calcium magnesium platinum germanide (CaMgPtGe₂) (No. 119) was studied in optB88-vdW, where its volume of the conventional unit cell (10 atoms) equals 197.9 Å³ and its volume per atom equals 19.79 Å³. GaCuSO (No. 160) was studied in SOGGA11-X, where its unit cell volume (hexagonal axes, Z = 3) equals 182.0 Å³. Ce6Si4S17 (P-1) was studied in r2SCAN+D4, where its volume of the unit cell (Z = 2) equals 1268 Å³ and its volume per atom equals 23.48 Å³. Within EAM (force field), TaMo (Cmmm) is found to have a unit cell volume of 66.55 Å³ and a number of atoms in the cell of 4.